Computed values

Within r²SCAN, the 193Ir Mössbauer parameters of Y3Sc3IrGe2 (space group Amm2, no. 38) is found to have an isomeric shift of iridium referred to Ir metal of 2.29 mm/s. Within r2SCAN+D4, ThOHF (space group R-3m, no. 166) is found to have a minimum optical phonon frequency ω_min at the Γ point (imaginary modes negative) of 68.55 cm-1, a one-third of the trace of the high-frequency dielectric tensor of 4.041, a directionally averaged long-wavelength refractive index of 2.010 and a signed birefringence (nε − nω) of -0.316. SrAuAs (space group P63/mmc, no. 194) was studied in PBEsol, where its cell volume per atom equals 24.2 Å^3/atom. YZnSi (space group P-6m2, no. 187) was studied in r²SCAN, where its unscreened plasma energy of the conduction electrons equals 4.46 eV, its smallest principal Drude plasma energy ħω_p equals 4.01 eV, its lowest plasmon energy equals 14.91 eV, its onset of interband transitions equals 0.86 eV, its opaque-surface solar absorptance α_sol equals 53 % and its luminous transmittance of a 10 nm thick film equals 29 %. Within r²SCAN, Ba4InGa3 (space group Pmm2) is found to have a Vzz at the In nucleus of -4.91 ×10²¹ V/m², a quadrupole asymmetry parameter for indium of 0.06, an unsigned quadrupole coupling constant (QCC) of In of 91.7 MHz and an In NQR frequency ν_NQR (highest line) of 15.3 MHz. Within r²SCAN, Sc4MnRh5 (space group P4/mmm, no. 123) is found to have an average interband ε₂ between 800 and 2500 nm of 49. The (001) surface of RbMg4As2P (space group P4/mmm) was studied in r2SCAN+rVV10, where its surface energy γ equals 0.35 J m-2. BaAgFeF7 (space group Cc, no. 9) was studied in r2SCAN+U shifted to the HSE06 gap, where its principal refractive index at 589 nm (axis nearly normal to the ab plane) equals 1.56, its nb(589 nm) equals 1.69 and its n(589 nm) at 5° from the a axis equals 1.71. Within r²SCAN, AgGaSeS (space group Cc, no. 9) is found to have a NN Ga–S separation of 2.30 Å, a NN Ga–Se separation of 2.41 Å and a NN Ag–S separation of 2.53 Å. MgO (space group R-3m, no. 166) (at 600 K) was studied in r²SCAN, where its phonon frequency at 50% of cumulative κ_lat (grain size 100 nm) equals 250 cm-1 and its phonon frequency at 90% of cumulative κ_lat (grain size 100 nm) equals 422 cm-1. Y2ZnTiO6 (space group P21/c, no. 14) was studied in r²SCAN, where its cell volume per atom equals 11.4 Å^3/atom. Within r²SCAN, a (1 0 -1) slab of Rb3K11(Se3)(PO4)4 (space group P1, no. 1) is found to have a surface energy γ of 0.25 J m-2. FrBi(SO4)2 (space group R-3, no. 148) was studied in HSE06, where its computed VBM–CBM gap equals 5.92 eV. Within r2SCAN+rVV10, SbSeI (space group Pnma, no. 62) (at 300 K) is found to have a phonon frequency at which cumulative κ_lat reaches 50% of the total of 34 cm-1 and a phonon frequency at which cumulative κ_lat reaches 90% of the total of 94 cm-1. Within r²SCAN, Mg2In5 (space group P4/mbm) is found to have a single-crystal elastic constant C11 of 63.4 GPa, a single-crystal elastic constant C12 of 46.1 GPa, a single-crystal elastic constant C13 of 24.2 GPa, a single-crystal elastic constant C33 of 85.8 GPa, a single-crystal elastic constant C44 of 16.0 GPa and a single-crystal elastic constant C66 of 12.2 GPa. Within r2SCAN + SOC, n-type conduction in Li4GeO4 (space group Cmcm, no. 63) is found to have a thermoelectric power at 600 K and a carrier density of 1e+18 cm⁻³ of -514 μV K⁻¹, a thermoelectric power at 600 K and a carrier density of 1e+19 cm⁻³ of -318 μV K⁻¹ and a thermoelectric power at 600 K and a carrier density of 1e+20 cm⁻³ of -140 μV K⁻¹. BaMgAsF (space group P4/nmm, no. 129) (at 600 K) was studied in r²SCAN, where its cubic anharmonicity of the forces at classical thermal amplitudes as a percentage of the harmonic term equals 27, its percentage contribution of four-phonon processes to the scattering of heat-carrying phonons equals 14 and its wave-like tunneling share of κL in percent equals 5. Within r²SCAN, Ti2PdZn3 (space group Cmmm, no. 65) is found to have a NN Pd–Zn separation of 2.64 Å and a NN Ti–Zn separation of 2.70 Å. Within r²SCAN, TlMnAuS2 (space group Cmme, no. 67) is found to have an electron effective mass me* along the c direction of 0.28 m_e, an electron effective mass along b of 0.35 m_e and an a-axis electron effective mass of 0.43 m_e. Within r2SCAN+U, Li4Cu3Mn(PO4)4 (space group Pm) is found to have a Vzz at the Mn nucleus of 3.98 ×10²¹ V/m², a quadrupole asymmetry parameter for manganese of 0.34, an unsigned quadrupole coupling constant (QCC) of Mn of 31.7 MHz and a Mn NQR frequency ν_NQR (highest line) of 9.32 MHz. CH7NO (space group Pbca) was studied in r2SCAN+rVV10, where its Vzz at the N nucleus equals -6.53 ×10²¹ V/m², its quadrupole asymmetry parameter for nitrogen equals 0.01, its unsigned quadrupole coupling constant (QCC) of N equals 3.23 MHz and its N NQR frequency ν_NQR (highest line) equals 2.43 MHz. LaAg2F11 (space group Ibam) was studied in r2SCAN shifted to the HSE06 gap, where its refractive index in the long-wavelength limit equals 1.84, its high-frequency relative permittivity equals 3.40, its n at 589 nm equals 2.01, its Δn (long-wavelength limit) equals 0.277, its 589 nm birefringence equals 0.375 and its photon energy hν at the 1 per micron onset of direct absorption equals 2.16 eV. Within r²SCAN, Ca6MgNi (space group R-3m, no. 166) is found to have a plasma energy of 3.00 eV, a Fermi velocity vF (rms) of 4.53 ×10⁵ m/s, an interconnect figure of merit ρλ of 26.3 ×10⁻¹⁶ Ω m², a lowest Drude plasma frequency of 2.87 eV, a Drude plasma energy (maximum over directions) of 3.26 eV and a best-axis ρλ of 23.0 ×10⁻¹⁶ Ω m². Si on Al's site next to Si on Al's site in alpha-Al2O3 (space group R-3c) was studied in HSE06, where its E_bind for p-type limit, EF = Ev (energy cost of separating the pair) equals -0.44 eV, its E_bind for EF = Ev + Eg/2 (energy cost of separating the pair) equals -0.44 eV and its E_bind for neutral defects (energy cost of separating the pair) equals 2.02 eV.